Simulation summary

[r2SCAN+D3(BJ)-ATM] indium orthovanadate (I41/a, no. 88): unit cell volume = 260.9 Å³, number of formula units Z = 4, volume per atom = 10.87 Å³
[r2SCAN meta-GGA] rock-salt nickel monoxide (remark: not the ground state): cell volume V = 73.49 Å³, number of atoms in the cell = 8
[CHGNet 0.3.0 (machine-learned potential)] La2MnFeO6 (P4/mmm, no. 123): conventional cell volume = 122.8 Å³, number of atoms in the cell = 10
[DFT (PBE)] molybdenum mononitride (P63/mmc, no. 194): unit-cell volume = 80.83 Å³, number of atoms in the cell = 8
[r2SCAN+U] Lu24YCu23O72 (P-1, no. 2): cell volume (Z = 1) = 1316 Å³
[r2SCAN meta-GGA] LaCe2Fe3Ge9 (Fmm2, no. 42): volume of the conventional unit cell (Z = 4) = 1093 Å³, volume per atom = 18.22 Å³
[r2SCAN meta-GGA] LiAc2TaO6 (C2/m, no. 12): volume of the conventional unit cell (Z = 2) = 266.4 Å³
[r2SCAN+SOC] Nb2Ru3Al (P4/mmm, no. 123): unit cell volume (Z = 1) = 89.81 Å³
[EAM (force field)] Co2NiPt7Pd2 (I4mm, no. 107): volume of the unit cell = 333.0 Å³, number of atoms in the cell = 24
[DFT (PBEsol)] CdZn4Se4Te (R3m): unit-cell volume (hexagonal axes) = 736.0 Å³, number of atoms in the cell = 30
[r2SCAN+U] CsRb2PuCl5 (Immm, no. 71): cell volume V = 680.2 Å³, number of formula units Z = 2
[DFT (PBEsol)] wurtzite aluminium nitride (P63mc, no. 186): unit cell volume (Z = 2) = 41.81 Å³
[mBEEF] BaSr2Zr2PbO9 (P3m1, no. 156): unit cell volume = 222.0 Å³, number of formula units Z = 1
[r2SCAN meta-GGA] BaAuGe (P63/mmc, no. 194): unit cell volume = 169.4 Å³, number of formula units Z = 2
[optB86b-vdW] BaSnS2 (P21/c, no. 14): cell volume V (Z = 4) = 458.6 Å³
[PBEsol, at 300 K with vibrations, on the crystal relaxed again in that] orthorhombic cobalt monophosphide: conventional cell volume (Z = 4) = 89.44 Å³, volume per atom = 11.18 Å³
[r2SCAN+SOC] RhSbSe (P213): unit cell volume = 241.2 Å³, number of atoms in the cell = 12, volume per atom = 20.10 Å³
[r2SCAN meta-GGA] CsRbCd2SbAs (Imm2, no. 44): unit cell volume = 808.1 Å³, number of atoms in the cell = 24
[PET-OMat-S (machine-learned potential)] Ta7Al (Cmmm, no. 65): volume of the conventional unit cell (Z = 2) = 287.4 Å³
[DFT (PBE)] gray antimony (Sb): volume of the conventional unit cell (hexagonal axes) = 191.2 Å³, number of atoms in the cell = 6, volume per atom = 31.87 Å³
[r2SCAN meta-GGA] NaAgGa2Te4 (I-42m, no. 121): volume of the unit cell (Z = 2) = 515.2 Å³
[HSE06 hybrid DFT] Nb2CSi (P63/mmc, no. 194): conventional cell volume (Z = 2) = 109.5 Å³
[r2SCAN+rVV10] CsRb2IrCl6 (Pmmn, no. 59): unit-cell volume (20 atoms) = 670.4 Å³, volume per atom = 33.52 Å³
[r2SCAN+rVV10] ZnSiSb2 (I-42d): cell volume (Z = 4) = 433.8 Å³